Computed values

When ZrRh6Ge4 in P-6m2 is calculated with r2SCAN meta-GGA, the r2SCAN square-wire resistivity ρ (w = 8 nm, T = 300 K, any SOC correction included) is 51.4 μΩ cm, the Drude momentum relaxation time of electrons at 300 K in r2SCAN, with any spin-orbit coupling correction included is 10.8 fs, the r2SCAN Ziman electron-phonon resistivity at 77 K, SOC-corrected where applicable is 8.80 μΩ cm, the plasma frequency (r2SCAN, with any SOC correction) is 3.09 eV, the phonon-limited TCR at 300 K (r2SCAN, including any SOC correction) is 0.353 % per K and the maximum-to-minimum directional resistivity ratio from r2SCAN with any spin-orbit coupling correction is 1.74.
We ran r2SCAN meta-GGA on hexagonal Sr4Cd3Si5 in P6_3/mmc, No. 194 (spin-orbit: if heavy) and found that its r2SCAN square-wire resistivity ρ (w = 8 nm, T = 300 K, any SOC correction included) is 160.8 μΩ cm.